First-principles data

Calculations on 3R-ZrCl2 in R3m with r2SCAN+rVV10 (remark: without LO-TO splitting) yield a highest-frequency Γ mode without LO–TO splitting of 343 cm-1.
With r2SCAN meta-GGA, we obtain for trigonal calcium silver aluminum fluoride (CaAgAlF6) in P-31c, no. 163 (remark: without LO-TO splitting) a highest-frequency Γ mode without LO–TO splitting of 636 cm-1.
With rev-vdW-DF2, we obtain for rhombohedral tantalum selenide (TaSe2) in R-3m, no. 166 (shear strain of +1.12% between the [1-100] and [11-20] directions) (remark: without LO-TO splitting) a highest-frequency Γ mode without LO–TO splitting of 261 cm-1.
Calculations on NaHg2GaO4 in I-42m with GGA-PBEsol (remark: without LO-TO splitting) yield a highest-frequency Γ mode without LO–TO splitting of 602 cm-1.
Calculations on cubic intermetallic Ca2Ir in Fm-3m, no. 225 with PET-OMAD-S (machine-learned potential) (remark: without LO-TO splitting) yield a highest-frequency Γ mode without LO–TO splitting of 209 cm-1.
Calculations on orthorhombic NiGe (biaxially strained by -2% in the (001) plane) with HSE06 hybrid DFT (remark: without LO-TO splitting) yield a highest-frequency Γ mode without LO–TO splitting of 289 cm-1.
Calculations on CdZnTe2 in R3m with r2SCAN meta-GGA (remark: without LO-TO splitting) yield a highest-frequency Γ mode without LO–TO splitting of 184 cm-1.
With GGA-PBEsol, we obtain for orthorhombic cobalt platinum silicide (CoPtSi2) in Pmn2_1, no. 31 (remark: without LO-TO splitting) a highest-frequency Γ mode without LO–TO splitting of 487 cm-1.
Calculations on RbHgF in P4/nmm with PBEsol+D3 (remark: doubtful: it relaxed to a cell whose proportions differ from the given one's by over 8%; without LO-TO splitting) yield a highest-frequency Γ mode without LO–TO splitting of 215 cm-1.
Calculations on trigonal Cd3 Mg1 Se1 Te3 in P3m1, no. 156 with DFT-LDA (remark: without LO-TO splitting) yield a highest-frequency Γ mode without LO–TO splitting of 285 cm-1.
With r2SCAN meta-GGA, we obtain for rhombohedral sodium lanthanum hafnium oxide (NaLaHf2O6) in R3, no. 146 (remark: without LO-TO splitting) a highest-frequency Γ mode without LO–TO splitting of 814 cm-1.
With r2SCAN meta-GGA, we obtain for triclinic potassium zinc fluoride (K3ZnF6) in P-1, no. 2 (remark: without LO-TO splitting) a highest-frequency Γ mode without LO–TO splitting of 455 cm-1.
With r2SCAN meta-GGA, we obtain for hexagonal gold lanthanum oxide (AuLaO2) in P6_3/mmc, no. 194 (remark: without LO-TO splitting) a highest-frequency Γ mode without LO–TO splitting of 419 cm-1.
With GGA-PBEsol, we obtain for YScCTe in P63mc (remark: without LO-TO splitting) a highest-frequency Γ mode without LO–TO splitting of 463 cm-1.
With HSE06 hybrid DFT, we obtain for tetragonal Fe2 P1 Si1 Y1 in I4mm, no. 107 (remark: without LO-TO splitting) a highest-frequency Γ mode without LO–TO splitting of 444 cm-1.
Calculations on aluminate sodalite Ca4Al6O12S with r2SCAN meta-GGA (remark: without LO-TO splitting) yield a highest-frequency Γ mode without LO–TO splitting of 894 cm-1.
With HSE06+D3(BJ), we obtain for monoclinic magnesium zinc lead bromide (MgZnPb2Br8) in C2/m, no. 12 ([010] axis strained uniaxially by -1.5%) (remark: without LO-TO splitting) a highest-frequency Γ mode without LO–TO splitting of 236 cm-1.
Calculations on cubic intermetallic VRh in Pm-3m, no. 221 with BLYP (remark: without LO-TO splitting) yield a highest-frequency Γ mode without LO–TO splitting of 130 cm-1.
Calculations on tetragonal indium gallium aluminum antimonide (In3Ga2Al2Sb7) in I-4m2, no. 119 with r2SCAN meta-GGA (remark: without LO-TO splitting) yield a highest-frequency Γ mode without LO–TO splitting of 321 cm-1.
Calculations on monoclinic Ag2 Mg1 S1 Se3 Si1 in Cm, no. 8 with r2SCAN meta-GGA (remark: without LO-TO splitting) yield a highest-frequency Γ mode without LO–TO splitting of 469 cm-1.
With GGA-PBEsol, we obtain for orthorhombic vanadium silicide (V5Si) in Cmmm, no. 65 (remark: without LO-TO splitting) a highest-frequency Γ mode without LO–TO splitting of 393 cm-1.
Calculations on NiS6F2 in C2/m with r2SCAN+rVV10 (remark: without LO-TO splitting) yield a highest-frequency Γ mode without LO–TO splitting of 627 cm-1.
With r2SCAN meta-GGA, we obtain for orthorhombic intermetallic Mn3Fe in Pmmm, no. 47 (remark: has imaginary modes; without LO-TO splitting) a highest-frequency Γ mode without LO–TO splitting of 259 cm-1.
With MACE-MPA-0 (machine-learned potential), we obtain for orthorhombic indium aluminum antimonide (InAl2Sb3) in Imm2, no. 44 (shear strain of +1.5% between the [010] and [100] directions) (remark: without LO-TO splitting) a highest-frequency Γ mode without LO–TO splitting of 286 cm-1.